Computed values

Task: estimate the r2SCAN+rVV10 result for Ba$_{2}$(CN$_{2}$)Cl$_{2}$ in C2/m, No. 12 (300 K).
Answer: cubic forces at classical thermal displacements percent of harmonic 17

Q: What does r2SCAN+rVV10 give for BaYAgSe$_{3}$ in Cmcm, No. 63 (300 K)?
A: The cubic forces at classical thermal displacements percent of harmonic is 21, the four phonon percent of heat carrying phonons scattering is 11 and the tunnelling percent of conductivity is 7.

Task: estimate the DFT-r2SCAN result for NaLi$_{2}$LaP$_{2}$ in P$\bar{3}$m1, No. 164 (600 K).
Answer: cubic forces at classical thermal displacements percent of harmonic 24, four phonon percent of heat carrying phonons scattering 12 and tunnelling percent of conductivity 14

Q: What does DFT-r2SCAN give for BaNb$_{2}$O$_{3}$(PO$_{4}$)$_{2}$ in R$\bar{3}$c, No. 167 (300 K)?
A: The cubic forces at classical thermal displacements percent of harmonic is 13, the four phonon percent of heat carrying phonons scattering is 18 and the tunnelling percent of conductivity is 32.

Q: What does DFT-r2SCAN give for CaGaB$_{3}$O$_{7}$ in Cmme, No. 67 (300 K)?
A: The cubic forces at classical thermal displacements percent of harmonic is 11, the four phonon percent of heat carrying phonons scattering is 14 and the tunnelling percent of conductivity is 9.

Task: estimate the DFT-r2SCAN result for ordered Mg$_{0.2}$Zn$_{0.8}$O in P3m1, No. 156 (300 K).
Answer: cubic forces at classical thermal displacements percent of harmonic 21 and four phonon percent of heat carrying phonons scattering 9

Q: What does r2SCAN+rVV10 give for tristrontium dibismuthide in R$\bar{3}$, No. 148 (300 K)?
A: The cubic forces at classical thermal displacements percent of harmonic is 19, the four phonon percent of heat carrying phonons scattering is 6 and the tunnelling percent of conductivity is 11.

Task: estimate the r2SCAN+rVV10 result for rock-salt manganese(II) telluride (300 K).
Answer: cubic forces at classical thermal displacements percent of harmonic 28, four phonon percent of heat carrying phonons scattering 17 and tunnelling percent of conductivity 4

Q: What does r2SCAN+rVV10 give for B1 calcium telluride (300 K)?
A: The cubic forces at classical thermal displacements percent of harmonic is 19, the four phonon percent of heat carrying phonons scattering is 13 and the tunnelling percent of conductivity is 0.00.

Q: What does DFT-r2SCAN give for MnPd2 in Pnma (at 600 K)?
A: The cubic forces at classical thermal displacements percent of harmonic is 26, the four phonon percent of heat carrying phonons scattering is 13 and the tunnelling percent of conductivity is 16.

Task: estimate the DFT-r2SCAN result for β-YF3-type gadolinium trifluoride (300 K).
Answer: cubic forces at classical thermal displacements percent of harmonic 16, four phonon percent of heat carrying phonons scattering 4 and tunnelling percent of conductivity 10

Q: What does DFT-r2SCAN give for Ru$_{2}$Si in Pnma, No. 62 (600 K)?
A: The cubic forces at classical thermal displacements percent of harmonic is 21, the four phonon percent of heat carrying phonons scattering is 9 and the tunnelling percent of conductivity is 9.

Q: What does DFT-r2SCAN give for MgTi2O2(PO4)2 in P21/c (at 300 K)?
A: The cubic forces at classical thermal displacements percent of harmonic is 13, the four phonon percent of heat carrying phonons scattering is 9 and the tunnelling percent of conductivity is 11.

Q: What does DFT-r2SCAN give for AuInS$_{2}$ in R$\bar{3}$m, No. 166 (600 K)?
A: The cubic forces at classical thermal displacements percent of harmonic is 27, the four phonon percent of heat carrying phonons scattering is 18 and the tunnelling percent of conductivity is 3.

Task: estimate the DFT-r2SCAN result for Sm$_{2}$ThS$_{5}$ in Pnma, No. 62 (300 K).
Answer: cubic forces at classical thermal displacements percent of harmonic 16, four phonon percent of heat carrying phonons scattering 5 and tunnelling percent of conductivity 14

Q: What does DFT-r2SCAN give for ZnSe in R3m (at 300 K)?
A: The cubic forces at classical thermal displacements percent of harmonic is 22, the four phonon percent of heat carrying phonons scattering is 16 and the tunnelling percent of conductivity is 1.